Computed values

Q: What does PBEsol give for Sc4PtAuAg6 (I4mm)?
A: The formation energy is -0.51 eV/atom.

Task: estimate the r²SCAN result for UFeAl (Amm2).
Answer: formation energy -0.11 eV/atom
Experiment gives UFeAl (P-62m) a formation enthalpy of -74.1 kJ/mol (high-temperature calorimetry).

Q: What does r²SCAN give for TaMn2B4 (Immm) (remark: doubtful: it includes the strain energy of another functional's geometry)?
A: The formation energy is -0.59 eV/atom.

Q: What does revTPSS give for Cu2ZnSi2 (C2/m) (remark: doubtful: it includes the strain energy of another functional's geometry)?
A: The formation energy is 0.08 eV/atom.

Q: What does r²SCAN give for EuCrTeO6 (P-31c)?
A: The formation energy is -2.17 eV/atom.

Task: estimate the r2SCAN+rVV10 result for LiAl5As4S2 (Pmc21).
Answer: formation energy -0.87 eV/atom

Task: estimate the r2SCAN+rVV10 result for C19H15BrO3 (P-1).
Answer: formation energy -0.12 eV/atom

Q: What does LDA give for CaO4 (P2/m)?
A: The formation energy is -1.37 eV/atom.

Q: What does r2SCAN+U+rVV10 give for AgMn2I6 (P-31m)?
A: The formation energy is -0.56 eV/atom.

Q: What does r²SCAN give for CeSc3Ru3 (R3m)?
A: The formation energy is -0.54 eV/atom.

Task: estimate the r²SCAN result for PbAs2O6 (P63/mcm).
Answer: formation energy -1.39 eV/atom

Q: What does r2SCAN+U give for Magnéli phase V6O11?
A: The formation energy is -2.49 eV/atom.
In the lab, it shows a formation enthalpy of -4096.8 kJ/mol (298 K).

Q: What does r²SCAN give for Co2SiGe2 (P-3m1)?
A: The formation energy is -0.07 eV/atom.

Task: estimate the PBEsol result for YScAu2Ge2 (P3m1).
Answer: formation energy -0.85 eV/atom

Q: What does LDA give for ScNi2Cu4 (I4/mmm) (remark: doubtful: it includes the strain energy of another functional's geometry)?
A: The formation energy is -0.15 eV/atom.

Task: estimate the PET-OMat-S (machine-learned potential) result for Nb6TiPt (Pm-3).
Answer: formation energy -0.22 eV/atom